Calculated properties

PET-MAD-S 1.6+D3(BJ) (machine-learned potential) predicts that tungsten disulfide (P63/mmc, hexagonal) has a volume of the conventional unit cell of 107.8 Å³ and a number of formula units Z of 2.